First-principles data

| compound | symmetry | system | functional | remark | result |
|---|---|---|---|---|---|
| HfTi<sub>2</sub>Ni<sub>4</sub>As<sub>4</sub> | Pm | conduction-band electrons | r²SCAN with spin–orbit coupling | The undoped crystal's own electrons and holes change the coefficient by 10 μV/K or more up to 10²¹ per cm³ at 300 K, up to 10²¹ at 600 K and up to 10²¹ at 900 K, and the second set's often at heavier doping and lower temperature too. Those values hang on the overlap, and on giving electrons and holes the same relaxation time. r2SCAN can close a real gap. HSE06 gives these bands no gap | (S²σ/τ)_max at T = 300 K 4.0 ×10¹⁰ W/(m K² s); (S²σ/τ)_max at T = 600 K 3.0 ×10¹⁰ W/(m K² s); (S²σ/τ)_max at T = 900 K 1.3 ×10¹⁰ W/(m K² s) |
| disilver sulfide (Ag<sub>2</sub>S) | Cmcm | conduction-band electrons | HSE06 with spin–orbit coupling | - | (S²σ/τ)_max at T = 300 K 9.8 ×10¹⁰ W/(m K² s); (S²σ/τ)_max at T = 600 K 35 ×10¹⁰ W/(m K² s); (S²σ/τ)_max at T = 900 K 69 ×10¹⁰ W/(m K² s) |
| Ca2P2S6 | P21/c | electrons | r²SCAN with spin–orbit coupling | - | (S²σ/τ)_max at T = 300 K 14 ×10¹⁰ W/(m K² s); (S²σ/τ)_max at T = 600 K 24 ×10¹⁰ W/(m K² s); (S²σ/τ)_max at T = 900 K 29 ×10¹⁰ W/(m K² s) |
| ordered Ba<sub>0.5</sub>Ca<sub>0.5</sub>CrO<sub>4</sub> | P-3m1 | valence-band holes | HSE06 with spin–orbit coupling | - | (S²σ/τ)_max at T = 300 K 11 ×10¹⁰ W/(m K² s); (S²σ/τ)_max at T = 600 K 21 ×10¹⁰ W/(m K² s); (S²σ/τ)_max at T = 900 K 26 ×10¹⁰ W/(m K² s) |
| beta-zinc molybdenum oxide | - | valence-band holes | HSE06 with spin–orbit coupling | - | (S²σ/τ)_max at T = 300 K 26 ×10¹⁰ W/(m K² s); (S²σ/τ)_max at T = 600 K 41 ×10¹⁰ W/(m K² s); (S²σ/τ)_max at T = 900 K 45 ×10¹⁰ W/(m K² s) |
| CaGa<sub>2</sub>As<sub>2</sub> | P6<sub>3</sub>/mmc | conduction-band electrons | r²SCAN with spin–orbit coupling | The undoped crystal's own electrons and holes change the coefficient by 10 μV/K or more up to 10¹⁹ per cm³ at 600 K and up to 10¹⁹ at 900 K, and the second set's often at heavier doping and lower temperature too. Those values hang on the gap, and on giving electrons and holes the same relaxation time. r2SCAN usually makes a gap too narrow. HSE06 gives these bands a gap of 0.47 eV | maximum PF/τ at 300 K with a Seebeck coefficient of at least 100 μV/K in magnitude 6.1 ×10¹⁰ W/(m K² s); maximum PF/τ at 600 K with a Seebeck coefficient of at least 100 μV/K in magnitude 53 ×10¹⁰ W/(m K² s) |
| BiGaO<sub>3</sub> | P4mm | conduction-band electrons | HSE06 with spin–orbit coupling | - | (S²σ/τ)_max at T = 300 K 2.6 ×10¹⁰ W/(m K² s); (S²σ/τ)_max at T = 600 K 7.1 ×10¹⁰ W/(m K² s); (S²σ/τ)_max at T = 900 K 13 ×10¹⁰ W/(m K² s) |
| cubic strontium tin oxide | - | conduction-band electrons | r²SCAN with spin–orbit coupling | - | (S²σ/τ)_max at T = 300 K 2.0 ×10¹⁰ W/(m K² s); (S²σ/τ)_max at T = 600 K 5.5 ×10¹⁰ W/(m K² s); (S²σ/τ)_max at T = 900 K 10 ×10¹⁰ W/(m K² s) |
| Bi3AsSe3 | P21/m | electrons | HSE06 with spin–orbit coupling | - | maximum PF/τ at 300 K with a Seebeck coefficient of at least 100 μV/K in magnitude 8.7 ×10¹⁰ W/(m K² s); maximum PF/τ at 600 K with a Seebeck coefficient of at least 100 μV/K in magnitude 26 ×10¹⁰ W/(m K² s) |
| 1T-titanium(IV) selenide | P-3m1 | conduction-band electrons | r²SCAN with spin–orbit coupling | The undoped crystal's own electrons and holes change the coefficient by 10 μV/K or more up to 10²¹ per cm³ at 300 K, up to 10²¹ at 600 K and up to 10²¹ at 900 K, and the second set's often at heavier doping and lower temperature too. Those values hang on the overlap, and on giving electrons and holes the same relaxation time. r2SCAN can close a real gap. HSE06 gives these bands no gap | (S²σ/τ)_max at T = 300 K 7.6 ×10¹⁰ W/(m K² s); (S²σ/τ)_max at T = 600 K 18 ×10¹⁰ W/(m K² s); (S²σ/τ)_max at T = 900 K 21 ×10¹⁰ W/(m K² s) |
| Ca<sub>3</sub>In<sub>2</sub>As<sub>4</sub> | Pnnm | valence-band holes | r²SCAN with spin–orbit coupling | The undoped crystal's own electrons and holes change the coefficient by 10 μV/K or more up to 10¹⁸ per cm³ at 900 K, and the second set's often at heavier doping and lower temperature too. Those values hang on the gap, and on giving electrons and holes the same relaxation time. r2SCAN usually makes a gap too narrow. HSE06 gives these bands a gap of 0.82 eV | maximum PF/τ at 300 K with a Seebeck coefficient of at least 100 μV/K in magnitude 2.3 ×10¹⁰ W/(m K² s); maximum PF/τ at 600 K with a Seebeck coefficient of at least 100 μV/K in magnitude 7.6 ×10¹⁰ W/(m K² s); maximum PF/τ at 900 K with a Seebeck coefficient of at least 100 μV/K in magnitude 18 ×10¹⁰ W/(m K² s) |
| scandium oxide chloride (ScOCl) | Pmmn | conduction-band electrons | r²SCAN with spin–orbit coupling | - | (S²σ/τ)_max at T = 300 K 15 ×10¹⁰ W/(m K² s); (S²σ/τ)_max at T = 600 K 36 ×10¹⁰ W/(m K² s); (S²σ/τ)_max at T = 900 K 47 ×10¹⁰ W/(m K² s) |
| silver indium ditelluride (AgInTe<sub>2</sub>) | P-4m2 | conduction-band electrons | HSE06 with spin–orbit coupling | - | (S²σ/τ)_max at T = 300 K 3.1 ×10¹⁰ W/(m K² s); (S²σ/τ)_max at T = 600 K 11 ×10¹⁰ W/(m K² s); (S²σ/τ)_max at T = 900 K 23 ×10¹⁰ W/(m K² s) |
| strontium metasilicate (SrSiO<sub>3</sub>) | P-1 | conduction-band electrons | r²SCAN with spin–orbit coupling | - | (S²σ/τ)_max at T = 300 K 2.9 ×10¹⁰ W/(m K² s); (S²σ/τ)_max at T = 600 K 7.9 ×10¹⁰ W/(m K² s); (S²σ/τ)_max at T = 900 K 14 ×10¹⁰ W/(m K² s) |
| dicopper tin trisulfide (Cu<sub>2</sub>SnS<sub>3</sub>) | Cmc2<sub>1</sub> | conduction-band electrons | HSE06 with spin–orbit coupling | - | maximum PF/τ at 600 K with a Seebeck coefficient of at least 100 μV/K in magnitude 3.8 ×10¹⁰ W/(m K² s); maximum PF/τ at 900 K with a Seebeck coefficient of at least 100 μV/K in magnitude 14 ×10¹⁰ W/(m K² s) |
| CuInGeSe<sub>4</sub> | I-4 | valence-band holes | HSE06 with spin–orbit coupling | - | maximum PF/τ at 300 K with a Seebeck coefficient of at least 100 μV/K in magnitude 12 ×10¹⁰ W/(m K² s) |
| CuAl3As2Se2 | P-4m2 | electrons | r²SCAN with spin–orbit coupling | - | (S²σ/τ)_max at T = 300 K 9.8 ×10¹⁰ W/(m K² s); (S²σ/τ)_max at T = 600 K 27 ×10¹⁰ W/(m K² s); (S²σ/τ)_max at T = 900 K 53 ×10¹⁰ W/(m K² s) |
| MgCuP | Pnma | conduction-band electrons | r²SCAN with spin–orbit coupling | The undoped crystal's own electrons and holes change the coefficient by 10 μV/K or more up to 10¹⁸ per cm³ at 300 K, up to 10¹⁹ at 600 K and up to 10²⁰ at 900 K, and the second set's often at heavier doping and lower temperature too. Those values hang on the gap, and on giving electrons and holes the same relaxation time. r2SCAN usually makes a gap too narrow. HSE06 gives these bands a gap of 0.50 eV | maximum PF/τ at 600 K with a Seebeck coefficient of at least 100 μV/K in magnitude 14 ×10¹⁰ W/(m K² s); maximum PF/τ at 900 K with a Seebeck coefficient of at least 100 μV/K in magnitude 27 ×10¹⁰ W/(m K² s) |
| PtSi<sub>3</sub>As<sub>2</sub> | P1 | conduction-band electrons | r²SCAN with spin–orbit coupling | The undoped crystal's own electrons and holes change the coefficient by 10 μV/K or more up to 10¹⁸ per cm³ at 600 K and up to 10¹⁹ at 900 K, and the second set's often at heavier doping and lower temperature too. Those values hang on the gap, and on giving electrons and holes the same relaxation time. r2SCAN usually makes a gap too narrow. HSE06 gives these bands a gap of 0.76 eV | (S²σ/τ)_max at T = 300 K 14 ×10¹⁰ W/(m K² s); (S²σ/τ)_max at T = 600 K 38 ×10¹⁰ W/(m K² s); (S²σ/τ)_max at T = 900 K 58 ×10¹⁰ W/(m K² s) |
| Bi<sub>2</sub>Te<sub>2</sub>Se | P2<sub>1</sub>/m | conduction-band electrons | r²SCAN with spin–orbit coupling | The undoped crystal's own electrons and holes change the coefficient by 10 μV/K or more up to 10¹⁹ per cm³ at 300 K, up to 10²⁰ at 600 K and up to 10²⁰ at 900 K, and the second set's often at heavier doping and lower temperature too. Those values hang on the gap, and on giving electrons and holes the same relaxation time. r2SCAN usually makes a gap too narrow. HSE06 gives these bands a gap of 0.17 eV | (S²σ/τ)_max at T = 300 K 25 ×10¹⁰ W/(m K² s); (S²σ/τ)_max at T = 600 K 46 ×10¹⁰ W/(m K² s); (S²σ/τ)_max at T = 900 K 56 ×10¹⁰ W/(m K² s) |
| sibirskite (CaBO<sub>2</sub>(OH)) | - | conduction-band electrons | HSE06 with spin–orbit coupling | - | (S²σ/τ)_max at T = 300 K 3.0 ×10¹⁰ W/(m K² s); (S²σ/τ)_max at T = 600 K 8.5 ×10¹⁰ W/(m K² s); (S²σ/τ)_max at T = 900 K 16 ×10¹⁰ W/(m K² s) |
| BaPtF | R-3m | valence-band holes | r²SCAN with spin–orbit coupling | The undoped crystal's own electrons and holes change the coefficient by 10 μV/K or more up to 10¹⁹ per cm³ at 600 K and up to 10²⁰ at 900 K, and the second set's often at heavier doping and lower temperature too. Those values, of which some even have their sign reversed, hang on the gap, and on giving electrons and holes the same relaxation time. r2SCAN usually makes a gap too narrow. HSE06 gives these bands a gap of 0.75 eV | (S²σ/τ)_max at T = 300 K 26 ×10¹⁰ W/(m K² s); (S²σ/τ)_max at T = 600 K 37 ×10¹⁰ W/(m K² s); (S²σ/τ)_max at T = 900 K 44 ×10¹⁰ W/(m K² s) |
| CdSeO<sub>4</sub>·H<sub>2</sub>O | P2<sub>1</sub>/c | conduction-band electrons | HSE06 with spin–orbit coupling | - | (S²σ/τ)_max at T = 300 K 2.7 ×10¹⁰ W/(m K² s); (S²σ/τ)_max at T = 600 K 7.6 ×10¹⁰ W/(m K² s); (S²σ/τ)_max at T = 900 K 14 ×10¹⁰ W/(m K² s) |
| BaNbO<sub>2</sub>N | P4mm | conduction-band electrons | HSE06 with spin–orbit coupling | - | (S²σ/τ)_max at T = 300 K 8.5 ×10¹⁰ W/(m K² s); (S²σ/τ)_max at T = 600 K 22 ×10¹⁰ W/(m K² s); (S²σ/τ)_max at T = 900 K 35 ×10¹⁰ W/(m K² s) |
| Cs<sub>2</sub>TlBiF<sub>6</sub> | Fm-3m | valence-band holes | r²SCAN with spin–orbit coupling | - | (S²σ/τ)_max at T = 300 K 2.5 ×10¹⁰ W/(m K² s); (S²σ/τ)_max at T = 600 K 6.9 ×10¹⁰ W/(m K² s); (S²σ/τ)_max at T = 900 K 12 ×10¹⁰ W/(m K² s) |
| SbSe2 | C2/m | electrons | r²SCAN with spin–orbit coupling | The undoped crystal's own electrons and holes change the coefficient by 10 μV/K or more up to 10¹⁸ per cm³ at 900 K, and the second set's often at heavier doping and lower temperature too. Those values hang on the gap, and on giving electrons and holes the same relaxation time. r2SCAN usually makes a gap too narrow. HSE06 gives these bands a gap of 1.14 eV | maximum PF/τ at 300 K with a Seebeck coefficient of at least 100 μV/K in magnitude 4.6 ×10¹⁰ W/(m K² s) |
| Ca2(BO3)Cl | P21/c | electrons | r²SCAN with spin–orbit coupling | - | (S²σ/τ)_max at T = 600 K 7.8 ×10¹⁰ W/(m K² s); (S²σ/τ)_max at T = 900 K 14 ×10¹⁰ W/(m K² s) |
| Na<sub>2</sub>MgGeO<sub>4</sub> | Pc | valence-band holes | HSE06 with spin–orbit coupling | The holes are so heavy that they may hop rather than move in bands, which the calculation assumes | (S²σ/τ)_max at T = 300 K 12 ×10¹⁰ W/(m K² s); (S²σ/τ)_max at T = 600 K 14 ×10¹⁰ W/(m K² s); (S²σ/τ)_max at T = 900 K 13 ×10¹⁰ W/(m K² s) |
| YbIn<sub>2</sub>Se<sub>4</sub> | Cccm | conduction-band electrons | HSE06 with spin–orbit coupling | - | (S²σ/τ)_max at T = 300 K 14 ×10¹⁰ W/(m K² s); (S²σ/τ)_max at T = 600 K 31 ×10¹⁰ W/(m K² s); (S²σ/τ)_max at T = 900 K 43 ×10¹⁰ W/(m K² s) |
| SrSnSe<sub>2</sub> | Cm | valence-band holes | r²SCAN with spin–orbit coupling | The undoped crystal's own electrons and holes change the coefficient by 10 μV/K or more up to 10¹⁸ per cm³ at 600 K and up to 10¹⁹ at 900 K, and the second set's often at heavier doping and lower temperature too. Those values hang on the gap, and on giving electrons and holes the same relaxation time. r2SCAN usually makes a gap too narrow. HSE06 gives these bands a gap of 0.62 eV | (S²σ/τ)_max at T = 300 K 11 ×10¹⁰ W/(m K² s); (S²σ/τ)_max at T = 600 K 31 ×10¹⁰ W/(m K² s); (S²σ/τ)_max at T = 900 K 55 ×10¹⁰ W/(m K² s) |
| Hg<sub>2</sub>GeSe<sub>4</sub> | I-4 | conduction-band electrons | r²SCAN with spin–orbit coupling | The undoped crystal's own electrons and holes change the coefficient by 10 μV/K or more up to 10¹⁸ per cm³ at 900 K, and the second set's often at heavier doping and lower temperature too. Those values hang on the gap, and on giving electrons and holes the same relaxation time. r2SCAN usually makes a gap too narrow. HSE06 gives these bands a gap of 1.14 eV | (S²σ/τ)_max at T = 300 K 1.2 ×10¹⁰ W/(m K² s); (S²σ/τ)_max at T = 600 K 3.2 ×10¹⁰ W/(m K² s); (S²σ/τ)_max at T = 900 K 6.7 ×10¹⁰ W/(m K² s) |
| Ca5Si2N6 | C2/c | holes | r²SCAN with spin–orbit coupling | - | (S²σ/τ)_max at T = 300 K 7.0 ×10¹⁰ W/(m K² s); (S²σ/τ)_max at T = 600 K 15 ×10¹⁰ W/(m K² s); (S²σ/τ)_max at T = 900 K 20 ×10¹⁰ W/(m K² s) |